compound, symmetry, case, theory, film RI at 193 nm, thin-film extinction coefficient (k) at λ = 193 nm
Ti₃V₂Ge₃, #193, "gap: HSE06, wavelength: 193, period: 100, width: 30, height: 150", "r2SCAN, with independent particles", 2.16, 2.28